Computed values

Within r²SCAN, triclinic Al₇IrW₁₂O₄₈ (aluminum iridium tungsten oxide) (P1, triclinic) is found to have a unit cell volume (68 atoms) of 1059 Å³ and a volume per atom of 15.57 Å³. trigonal Ti₆GaC₅Sb (P3m1, trigonal) was studied in r²SCAN, where its volume of the conventional unit cell (13 atoms) equals 160.0 Å³. Within r²SCAN, tetragonal MnFe₃Ni intermetallic (I4mm, tetragonal) is found to have a unit cell volume of 120.7 Å³ and a number of atoms in the cell of 10. Within optB88-vdW, Hg3PdGa2Al3 (P-62m) is found to have a conventional cell volume of 182.3 Å³ and a number of formula units Z of 1.